At the r2SCAN meta-GGA level, NaTbS2 (R-3m, rhombohedral) shows a root-mean-square displacement of Na along one axis at 298 K of 0.131 Å, a root-mean-square displacement of Tb along one axis at 298 K of 0.085 Å and a root-mean-square displacement of S along one axis at 298 K of 0.089 Å.

At the HSE06 hybrid DFT level, NaMgMnBr5 (C2/c, monoclinic) shows a maximum magnitude of the atomic-sphere moment μ(Mn) of 4.42 Bohr magnetons.

According to r2SCAN meta-GGA, Sc5Ag3 (P63/mcm, hexagonal) has an average Bader charge of Sc of 1.26 e and an average Bader charge of Ag of -2.10 e.

At the r²SCAN+rVV10 level, InSb3Se6 (P21/m) shows a G of 17 GPa and a modulus of elasticity of 42 GPa.

At the WC level, FeCuSb2O6 (R3, rhombohedral) shows a net spin moment of 0.49 μB per atom.

At the r2SCAN meta-GGA level, Ni6B2As (Immm, orthorhombic) shows a 4p orbital population per As atom (occupied states) of 3.7 and a centroid of the occupied As 4p PDOS (E_F = 0) of -6.03 eV.

At the r2SCAN meta-GGA level, the (11-2) facet of ordered Ba1.5Sr0.5CaWO6 (P1, triclinic) shows a surface energy per unit area of 1.14 J/m².

According to r²SCAN with HSE06 band edges, a Na-site vacancy in NaBH4 (P42/nmc, tetragonal) (host decomposition products as atomic reservoirs) (remark: further charges may be stable) has a defect formation energy at the valence band maximum (q = +1) of 0.77 eV and a defect formation energy at the valence band maximum (q = -1) of 6.17 eV.

At the WC level, RbTlP (C2/m, monoclinic) shows an enthalpy of formation of -0.21 eV per atom.

According to r²SCAN+U shifted to the HSE06 gap, V5W3O20 (P-1) has a real part of the refractive index at 589 nm with the electric field 10° off the b axis of 2.38, an index of refraction at 26° to the a-axis for a wavelength of 589 nm of 2.70 and a 589 nm refractive index for polarization 45° off the c-axis of 3.12.

At the DFT-LDA level, RbAlS2 (Ama2, orthorhombic) shows an enthalpy of formation of -1.40 eV per atom.

At the r²SCAN+rVV10 level, CaCd2Sb2 (P-3m1) shows a root-mean-square displacement of Ca along one axis at 298 K of 0.128 Å, a root-mean-square displacement of Cd along one axis at 298 K of 0.133 Å and a root-mean-square displacement of Sb along one axis at 298 K of 0.116 Å.